* Ta7Pt [I4/mmm]: PBEsol volume of the conventional unit cell 275.1 Å³, number of atoms in the cell 16, volume per atom 17.19 Å³
* KCu4Se3 [P4/mmm, #123]: rev-vdW-DF2 volume of the conventional unit cell (Z = 1) 155.0 Å³
* YAgOSe [R-3m, #166]: PBEsol volume of the conventional unit cell (hexagonal axes) 433.3 Å³, number of atoms in the cell 24, volume per atom 18.05 Å³
* NaAs2 [Fd-3m]: r2SCAN unit-cell volume (Z = 8) 516.0 Å³, volume per atom 21.50 Å³
* CdPbS2 [P4/mmm, #123]: PET-MAD-S 1.6 (machine-learned potential) unit-cell volume 94.74 Å³, number of atoms in the cell 4, volume per atom 23.69 Å³
* Sc2Mg3Co3 [P4/mmm, #123]: r2SCAN unit cell volume 135.9 Å³, number of atoms in the cell 8
* Zn2SeTe [P3m1]: Stillinger-Weber (force field) unit cell volume (4 atoms) 102.6 Å³, volume per atom 25.64 Å³
* Ga5PN3As [Cm]: PET-MAD-S 1.6 (machine-learned potential) conventional cell volume 295.5 Å³, number of formula units Z 2, volume per atom 14.78 Å³
* Hf2FeCo3 [P6_3/mmc, #194]: PET-OMat-S (machine-learned potential) unit-cell volume 163.8 Å³, number of atoms in the cell 12
* CaAl2S4 [I422]: PBEsol unit cell volume (14 atoms) 296.5 Å³
* LiGaSeS [Cm]: PBE+D3 unit cell volume (16 atoms) 341.9 Å³, volume per atom 21.37 Å³
* gamma''-iron mononitride: PBEsol conventional cell volume 73.42 Å³, number of atoms in the cell 8
* C18H28N2O9 [C2, #5]: r²SCAN+rVV10 cell volume V (114 atoms) 979.3 Å³, volume per atom 8.590 Å³
* C2H4N2S2 [P21/c]: vdW-DF-cx unit cell volume 230.5 Å³, number of formula units Z 2
* CuMgBeAlS4 [P2_1/c, #14]: r2SCAN unit-cell volume 603.5 Å³, number of formula units Z 4
* Sb4SeTe5 [C2/m, #12]: PBE+D3(BJ) unit cell volume (20 atoms) 612.0 Å³